Computed values

DFT-r2SCAN predicts that the Nd-Tl compound Nd3Tl in Pm-3m has a unscreened plasma energy of free electrons of 3.10 eV, a lowest plasmon of 10.72 eV, a plasmonic quality −ε1/ε2 at 633 nm of 0.40, a sunlight absorbed by an opaque piece of 40 %, a daylight through a 10 nm film of 26 % and a mean interband ε2 from 800 to 2500 nm of 38.
DFT-r2SCAN gives the Ca-Pd-Zn compound Ca5Pd4Zn in P4/mmm a unscreened plasma energy of free electrons of 4.58 eV, a least unscreened plasma energy over polarisations of 3.96 eV, a lowest plasmon of 9.75 eV, a plasmonic quality −ε1/ε2 at 633 nm of 1.6, a sunlight absorbed by an opaque piece of 29 % and a daylight through a 10 nm film of 48 %.
DFT-r2SCAN gives the Ba-Pd-Pt-Ga compound BaPd2PtGa4 in R-3m a unscreened plasma energy of free electrons of 4.85 eV, a least unscreened plasma energy over polarisations of 2.52 eV, a lowest plasmon of 12.15 eV, a plasmonic quality −ε1/ε2 at 633 nm of 0.46, a sunlight absorbed by an opaque piece of 39 % and a daylight through a 10 nm film of 39 %.
DFT-r2SCAN predicts that Ca2PtAl3 in P63/mmc has a unscreened plasma energy of free electrons of 3.53 eV, a least unscreened plasma energy over polarisations of 3.25 eV, a lowest plasmon of 13.94 eV, a plasmonic quality −ε1/ε2 at 633 nm of 0.09, a sunlight absorbed by an opaque piece of 45 % and a daylight through a 10 nm film of 25 %.
DFT-r2SCAN gives FeCo4 in I4/mmm a unscreened plasma energy of free electrons of 7.49 eV, a least unscreened plasma energy over polarisations of 7.15 eV, a lowest plasmon of 15.51 eV, a plasmonic quality −ε1/ε2 at 633 nm of 0.06, a sunlight absorbed by an opaque piece of 31 % and a daylight through a 10 nm film of 27 %.
DFT-r2SCAN predicts that Zr4Al2CN in P-3m1 has a unscreened plasma energy of free electrons of 3.54 eV, a least unscreened plasma energy over polarisations of 3.05 eV, a lowest plasmon of 15.81 eV, a sunlight absorbed by an opaque piece of 48 %, a daylight through a 10 nm film of 26 % and a width of hyperbolic range of 0.00 eV.
DFT-r2SCAN gives the Sr-Tl compound SrTl2 in P6_3/mmc a unscreened plasma energy of free electrons of 2.64 eV, a least unscreened plasma energy over polarisations of 2.48 eV, a lowest plasmon of 9.82 eV, a plasmonic quality −ε1/ε2 at 633 nm of 0.31, a sunlight absorbed by an opaque piece of 38 % and a daylight through a 10 nm film of 18 %.
DFT-r2SCAN predicts that the Ta-Nb-Mo compound TaNb2Mo3 in P4/mmm has a unscreened plasma energy of free electrons of 7.89 eV, a least unscreened plasma energy over polarisations of 7.41 eV, a lowest plasmon of 10.94 eV, a plasmonic quality −ε1/ε2 at 633 nm of 0.18, a sunlight absorbed by an opaque piece of 33 % and a daylight through a 10 nm film of 23 %.
DFT-r2SCAN predicts that SrNi2Ir in R3m has a unscreened plasma energy of free electrons of 2.65 eV, a least unscreened plasma energy over polarisations of 1.43 eV, a lowest plasmon of 7.52 eV, a plasmonic quality −ε1/ε2 at 633 nm of 0.40 and a sunlight absorbed by an opaque piece of 43 %.
DFT-r2SCAN predicts that the molybdenum aluminum germanide Mo6AlGe in Pm-3 has a unscreened plasma energy of free electrons of 5.08 eV, a lowest plasmon of 22.27 eV, a sunlight absorbed by an opaque piece of 38 %, a daylight through a 10 nm film of 13 % and a mean interband ε2 from 800 to 2500 nm of 44.
DFT-r2SCAN gives the Sc-Nb-Mn compound ScNb2Mn3 in P4/mmm a unscreened plasma energy of free electrons of 3.84 eV, a least unscreened plasma energy over polarisations of 2.38 eV, a lowest plasmon of 13.79 eV, a sunlight absorbed by an opaque piece of 45 %, a daylight through a 10 nm film of 27 % and a width of hyperbolic range of 0.00 eV.
DFT-r2SCAN gives Mg2PtSi2 in C2/m a unscreened plasma energy of free electrons of 4.59 eV, a least unscreened plasma energy over polarisations of 3.35 eV, a lowest plasmon of 17.21 eV, a sunlight absorbed by an opaque piece of 45 %, a daylight through a 10 nm film of 25 % and a width of hyperbolic range of 0.00 eV.
DFT-r2SCAN gives the aluminum silicide Al8Si in I4/mmm a unscreened plasma energy of free electrons of 10.84 eV, a lowest plasmon of 16.56 eV, a plasmonic quality −ε1/ε2 at 633 nm of 1.4, a sunlight absorbed by an opaque piece of 10 %, a daylight through a 10 nm film of 6 % and a width of hyperbolic range of 0.00 eV.
DFT-r2SCAN predicts that Ta3NbRu in C2/m has a unscreened plasma energy of free electrons of 4.33 eV, a least unscreened plasma energy over polarisations of 3.69 eV, a lowest plasmon of 22.88 eV, a plasmonic quality −ε1/ε2 at 633 nm of 0.18, a sunlight absorbed by an opaque piece of 35 % and a daylight through a 10 nm film of 16 %.
DFT-r2SCAN gives Ca2Zn15Al2 in R-3m a unscreened plasma energy of free electrons of 4.60 eV, a lowest plasmon of 12.11 eV, a plasmonic quality −ε1/ε2 at 633 nm of 0.18, a sunlight absorbed by an opaque piece of 29 %, a daylight through a 10 nm film of 9 % and a width of hyperbolic range of 0.00 eV.
DFT-r2SCAN gives the lanthanum nickel iridium antimonide La2NiIr3Sb4 in P-4m2 a unscreened plasma energy of free electrons of 3.56 eV, a least unscreened plasma energy over polarisations of 2.42 eV, a lowest plasmon of 15.77 eV, a sunlight absorbed by an opaque piece of 49 %, a daylight through a 10 nm film of 35 % and a width of hyperbolic range of 0.00 eV.
DFT-r2SCAN predicts that the hafnium zirconium germanide HfZrGe in P-62m has a unscreened plasma energy of free electrons of 2.91 eV, a least unscreened plasma energy over polarisations of 1.90 eV, a lowest plasmon of 17.51 eV, a sunlight absorbed by an opaque piece of 47 %, a daylight through a 10 nm film of 20 % and a width of hyperbolic range of 0.00 eV.
DFT-r2SCAN predicts that the Sc-Hf-Rh-Pt compound ScHfRhPt in F-43m has a unscreened plasma energy of free electrons of 6.65 eV, a lowest plasmon of 2.33 eV, a width of clear window above plasmon of 0.00 eV, a plasmonic quality −ε1/ε2 at 633 nm of 1.3, a sunlight absorbed by an opaque piece of 37 % and a daylight through a 10 nm film of 63 %.
DFT-r2SCAN gives ScMg5In2 in Amm2 a unscreened plasma energy of free electrons of 4.45 eV, a least unscreened plasma energy over polarisations of 4.21 eV, a lowest plasmon of 11.76 eV, a plasmonic quality −ε1/ε2 at 633 nm of 0.61, a sunlight absorbed by an opaque piece of 30 % and a daylight through a 10 nm film of 21 %.
DFT-r2SCAN gives Y3Ni7Si2 in R-3m a unscreened plasma energy of free electrons of 3.32 eV, a least unscreened plasma energy over polarisations of 2.97 eV, a lowest plasmon of 14.84 eV, a plasmonic quality −ε1/ε2 at 633 nm of 0.34, a sunlight absorbed by an opaque piece of 40 % and a daylight through a 10 nm film of 30 %.
DFT-r2SCAN gives the Ti-Ta-Ir compound Ti2TaIr in P4_2/mmc a unscreened plasma energy of free electrons of 3.90 eV, a least unscreened plasma energy over polarisations of 3.71 eV, a lowest plasmon of 21.98 eV, a plasmonic quality −ε1/ε2 at 633 nm of 0.07, a sunlight absorbed by an opaque piece of 37 % and a daylight through a 10 nm film of 14 %.
DFT-r2SCAN predicts that the Ba-La-Ag compound BaLa3Ag4 in P4/mmm has a unscreened plasma energy of free electrons of 4.40 eV, a lowest plasmon of 10.06 eV, a plasmonic quality −ε1/ε2 at 633 nm of 0.06, a sunlight absorbed by an opaque piece of 43 %, a daylight through a 10 nm film of 39 % and a width of hyperbolic range of 0.00 eV.
DFT-r2SCAN gives the La-Zr-Ag compound LaZr2Ag in P4mm a unscreened plasma energy of free electrons of 3.69 eV, a least unscreened plasma energy over polarisations of 3.11 eV, a lowest plasmon of 12.13 eV, a plasmonic quality −ε1/ε2 at 633 nm of 0.27, a sunlight absorbed by an opaque piece of 35 % and a daylight through a 10 nm film of 21 %.
DFT-r2SCAN predicts that YZrMo4 in F-43m has a unscreened plasma energy of free electrons of 5.01 eV, a lowest plasmon of 10.20 eV, a plasmonic quality −ε1/ε2 at 633 nm of 0.11, a sunlight absorbed by an opaque piece of 33 %, a daylight through a 10 nm film of 11 % and a mean interband ε2 from 800 to 2500 nm of 48.